{"compound": "Y3LuO6", "space_group": "C2, No. 5", "system": "Zr_{Lu} defect, at (0, 0.5, 0) on Wyckoff site 2a, growth optimized to form this defect", "method": "r2SCAN with HSE06 band edges", "defect formation energy at the valence band maximum (q = +1) [eV]": -4.32, "defect formation energy at the valence band maximum (q = -1) [eV]": 5.93}
{"compound": "ordered ZnTe0.5Se0.5", "space_group": "Cm, No. 8", "system": "F_{Se} defect, at (0.18, 0, 0.05) on Wyckoff site 2a, growth optimized to form this defect", "method": "r2SCAN+rVV10 with HSE06 band edges", "defect formation energy at the valence band maximum (q = +1) [eV]": 0.43, "defect formation energy at the valence band maximum (q = 0) [eV]": 2.17, "defect formation energy at the valence band maximum (q = -1) [eV]": 3.03}
{"compound": "CaBa2F6", "space_group": "Immm, No. 71", "system": "Ca_{i} defect, growth conditions most conducive to defect formation", "method": "r2SCAN with HSE06 band edges", "defect formation energy at the valence band maximum (q = +2) [eV]": -11.90}
{"compound": "hexagonal Rb3Sb", "space_group": "P63/mmc, No. 194", "system": "Ba_{Rb} defect, 4f position, fractional coordinates 1/3, 2/3, 0.58, growth conditions that best promote this defect", "method": "r2SCAN+rVV10 with HSE06 band edges", "defect formation energy at the valence band maximum (q = +1) [eV]": -0.32, "defect formation energy at the valence band maximum (q = 0) [eV]": 0.31}
{"compound": "Bi4O4Se3", "space_group": "Amm2, No. 38", "system": "v_{O} defect, at (0, 0, 0.58) on Wyckoff site 2a, growth optimized to form this defect", "method": "r2SCAN with HSE06 band edges", "remark": "further charges may be stable; By its imaginary polar vibration the perfect crystal would distort at 0 K, and these numbers are for the undistorted form", "defect formation energy at the valence band maximum (q = +2) [eV]": 0.86, "defect formation energy at the valence band maximum (q = 0) [eV]": 1.84, "defect formation energy at the valence band maximum (q = -2) [eV]": 3.40}
{"compound": "Pt2TlSe3", "space_group": "P-3m1, No. 164", "system": "As_{Se} defect, growth conditions most conducive to defect formation", "method": "r2SCAN with HSE06 band edges", "defect formation energy at the valence band maximum (q = +1) [eV]": 0.81, "defect formation energy at the valence band maximum (q = 0) [eV]": 0.81, "defect formation energy at the valence band maximum (q = -1) [eV]": 1.04}
{"compound": "GeSe2O6", "space_group": "Pa-3, No. 205", "system": "Al_{Ge} defect, growth conditions most conducive to defect formation", "method": "r2SCAN with HSE06 band edges", "defect formation energy at the valence band maximum (q = +1) [eV]": 1.17, "defect formation energy at the valence band maximum (q = 0) [eV]": 1.33, "defect formation energy at the valence band maximum (q = -1) [eV]": 2.63}
{"compound": "TaZn2N3", "space_group": "Cmc21, No. 36", "system": "Zn_{Ta} defect, at the chemical potentials of the host's decomposition phases", "method": "r2SCAN with HSE06 band edges", "defect formation energy at the valence band maximum (q = +3) [eV]": 1.01, "defect formation energy at the valence band maximum (q = +2) [eV]": 1.63, "defect formation energy at the valence band maximum (q = 0) [eV]": 4.69, "defect formation energy at the valence band maximum (q = -2) [eV]": 7.38, "defect formation energy at the valence band maximum (q = -3) [eV]": 9.71}
{"compound": "double perovskite Ca3TeO6", "system": "Cl_{O} defect, 4e (0.26, 0.73, 0.43), under optimal growth conditions for forming this defect", "method": "r2SCAN with HSE06 band edges", "defect formation energy at the valence band maximum (q = +1) [eV]": -0.48, "defect formation energy at the valence band maximum (q = 0) [eV]": 3.44, "defect formation energy at the valence band maximum (q = -1) [eV]": 7.47}
{"compound": "MgAs4", "space_group": "P41212", "system": "Te on As's site, site 8b at 0.02 0.9 0.13, in the growth that favours it most", "method": "r2SCAN with HSE06 band edges", "remark": "further charges may be stable", "defect formation energy at the valence band maximum (q = +1) [eV]": 0.30, "defect formation energy at the valence band maximum (q = 0) [eV]": 1.57}
{"compound": "Al2MgSiN4", "space_group": "I-42m, No. 121", "system": "Ti_{Al} defect, growth conditions most conducive to defect formation", "method": "r2SCAN with HSE06 band edges", "remark": "further charges may be stable", "defect formation energy at the valence band maximum (q = +1) [eV]": -1.61}
{"compound": "CaC2O4", "space_group": "Pmna", "system": "Cl on O's site, site 4h at 0 0.47 0.18, in the growth that favours it most", "method": "r2SCAN with HSE06 band edges", "defect formation energy at the valence band maximum (q = 0) [eV]": 2.09, "defect formation energy at the valence band maximum (q = -1) [eV]": 6.86}